First-principles data

With r²SCAN, we obtain for Sr2RuMoO8 (I-4) a mean surface energy of the equilibrium shape of 0.58 J/m², a share of the equilibrium shape on its main form of face of 53 %, a flatness of the equilibrium shape of 1.19, an elongation of the equilibrium shape of 1, a sphericity of the equilibrium shape of 0.93 and a formation energy of a 5 nm particle of -2.221 eV per atom.
With r2SCAN+rVV10, we obtain for trigonal Rb3K3Bi2 (P3m1) an energy above hull of 35 meV/atom, a cohesive energy of 1.77 eV/atom, a density of 3.46 g/cm³ and a formation energy with spin-orbit coupling of -0.471 eV/atom.